DFT (r2SCAN) gives C1 Ge1 V3 [No. 63] a net magnetization of 0.00 Bohr magnetons per atom.
DFT (r2SCAN) gives CsZnIrF6 [Imma] a net magnetization of 0.00 Bohr magnetons per atom.
hybrid DFT (HSE06) gives B2 Na1 O6 Ta1 [No. 147] a net magnetization of 0.00 Bohr magnetons per atom.
DFT (PBE) gives Pt2Al [Fm-3m] a net magnetization of 0.00 Bohr magnetons per atom.